DFT results

Compound	Symmetry	System	observed	Method	Remark	Result
Rb<sub>2</sub>NaMgF<sub>6</sub>	No. 225	-	-	r²SCAN	-	volume-specific absorption cross-section σ<sub>abs</sub>/V of a small sphere in H₂O (400–700 nm) 0.34 μm²/μm³; volume-specific absorption cross-section σ<sub>abs</sub>/V of a small sphere in H₂O (700–1350 nm) 3.5 μm²/μm³
ScWB<sub>3</sub>	No. 63	-	-	r²SCAN	-	perceptual lightness L* 78; color coordinate a* -3; b* (CIELAB color) 5; C* (CIELAB color) 6
ThO<sub>2</sub>	No. 225	-	bulk modulus = 195.3 GPa	vdW-DF3-opt2	-	bulk modulus B<sub>0</sub> 197 GPa
Nb<sub>2</sub>Cr<sub>4</sub>Si<sub>5</sub>	No. 72	-	-	r²SCAN	-	E<sub>f</sub> -0.41 eV per atom
LaAcS<sub>3</sub>	No. 62	-	-	r²SCAN+rVV10	-	energy above the convex hull 0.0 meV/atom; cohesive energy per atom 6.01 eV per atom; crystallographic density D<sub>x</sub> 5.84 g cm⁻³; formation enthalpy with spin-orbit coupling -2.552 eV per atom
Lu<sub>2</sub>Ti<sub>4</sub>O<sub>11</sub>	No. 15	aluminum at the titanium position (Al<sub>Ti</sub>), 8f site at (0.03, 0.48, 0.4), most favorable growth conditions for the defect	-	r²SCAN with HSE06 band edges	further charges may be stable	defect formation energy ΔH<sub>D</sub>,q (q = +2, E<sub>F</sub> = E<sub>V</sub>) 0.36 eV; defect formation energy ΔH<sub>D</sub>,q (q = +1, E<sub>F</sub> = E<sub>V</sub>) 1.20 eV; defect formation energy ΔH<sub>D</sub>,q (q = 0, E<sub>F</sub> = E<sub>V</sub>) 1.87 eV; defect formation energy ΔH<sub>D</sub>,q (q = -1, E<sub>F</sub> = E<sub>V</sub>) 3.00 eV
46.7SnO<sub>2</sub>·17.3In<sub>2</sub>O<sub>3</sub>·16Ga<sub>2</sub>O<sub>3</sub>·20SiO<sub>2</sub> glass	-	-	-	r²SCAN+rVV10	a learned potential made the glass; this method failed its lab check; its conductivities tend to be low	Allen-Feldman thermal conductivity at 100 K 0.398 W/mK; Allen-Feldman thermal conductivity at 150 K 0.527 W/mK; Allen-Feldman thermal conductivity at 200 K 0.615 W/mK; Allen-Feldman thermal conductivity at 250 K 0.677 W/mK; Allen-Feldman thermal conductivity at 400 K 0.774 W/mK; Allen-Feldman thermal conductivity at 500 K 0.804 W/mK
Hf<sub>5</sub>Co<sub>2</sub>Au	No. 140	-	-	r²SCAN	-	ħω_p (intraband, unscreened) 2.59 eV; smallest principal Drude plasma energy ħω_p 2.28 eV; lowest-energy plasmon 15.94 eV; Q<sub>LSP</sub> (−ε′/ε″) at 633 nm 0.10; solar absorptance of an opaque sample 43 %; visible light transmission (VLT) through a 10 nm film 23 %